Computed values

[r²SCAN+rVV10] Mg10(CN2)9BrCl [P2/m]: sliding energy barrier = 1.28 meV/Å^2
[r²SCAN+rVV10] VS2 [P63/mmc]: sliding energy barrier = 2.13 meV/Å^2, interlayer slip barrier (harder-to-shear interface if there are two) = 2.13 meV/Å^2
[r²SCAN+D4] ErSeI [Pmmn, #59]: sliding energy barrier = 3.34 meV/Å^2, interlayer slip barrier (harder-to-shear interface if there are two) = 3.34 meV/Å^2
[r²SCAN+rVV10] Nb2CSe2 [P-3c1, #165]: sliding energy barrier = 0.18 meV/Å^2, interlayer slip barrier (harder-to-shear interface if there are two) = 0.18 meV/Å^2
[r²SCAN+rVV10] AlGeS3 [R-3, #148]: sliding energy barrier = 1.37 meV/Å^2
[r²SCAN+rVV10] CuNb2S4 [P3m1]: sliding energy barrier = 2.67 meV/Å^2, interlayer slip barrier (harder-to-shear interface if there are two) = 2.67 meV/Å^2
[r²SCAN+rVV10] HfSn6Te8 [R-3]: sliding energy barrier = 6.61 meV/Å^2, interlayer slip barrier (harder-to-shear interface if there are two) = 6.61 meV/Å^2
[r²SCAN+U+rVV10] Cu3Ge4O10(OH)2 [P-1, #2]: sliding energy barrier = 3.66 meV/Å^2, interlayer slip barrier (harder-to-shear interface if there are two) = 3.66 meV/Å^2